First-principles data

When C2H6O2 [#19] is calculated with r2SCAN+rVV10, the bulk modulus is 13 GPa.
We ran GGA-PBEsol on SrMg2InZn [I4mm] and found that its bulk modulus is 39 GPa.
When LaPtGe2Al [#107] is calculated with GGA-PBEsol, the bulk modulus is 107 GPa.
We ran r²SCAN on MgSc3C4 [#71] and found that its bulk modulus is 146 GPa.
When Cu3Pt12Co [#123] is calculated with r²SCAN, the bulk modulus is 245 GPa.
When Y6As2PTe3 [C2/m] is calculated with r2SCAN+rVV10, the bulk modulus is 76 GPa.
We ran optB86b-vdW on Bi2LaLi2Na [#164] and found that its bulk modulus is 36 GPa.
When Al4Cr [#229] is calculated with LDA, the bulk modulus is 97 GPa.